tetragonal sodium gadolinium tetrafluoride (NaGdF4) (I4_1/amd) by DFT (r2SCAN) => unit-cell volume 325.2 Å³, number of atoms in the cell 24
orthorhombic AlPS (Pnma) by DFT (r2SCAN) => volume of the unit cell 537.4 Å³, number of formula units Z 8, volume per atom 22.39 Å³
Ni3In3Sn2 (Pm) by DFT-PBEsol => volume of the unit cell 147.8 Å³, number of atoms in the cell 8, volume per atom 18.48 Å³
hexagonal TiCuAl (P6_3/mmc) by EAM (force field) (remark: doubtful: it relaxed to a cell whose proportions differ from the given one's by over 8%) => cell volume 94.67 Å³, number of atoms in the cell 6
CsCl-type caesium iodide by hybrid DFT (HSE06) => volume of the unit cell 100.4 Å³, number of atoms in the cell 2
tetragonal TiAgAl2 (P4/mmm) by DFT-PBEsol => conventional cell volume (4 atoms) 63.33 Å³, volume per atom 15.83 Å³
Pd5RhSe12 (C2/m) by r2SCAN+rVV10 => unit cell volume 746.3 Å³, number of formula units Z 2
La3PdPtGe4 (Cm) by PET-MAD-S 1.6 (machine-learned potential) => unit cell volume 414.3 Å³, number of atoms in the cell 18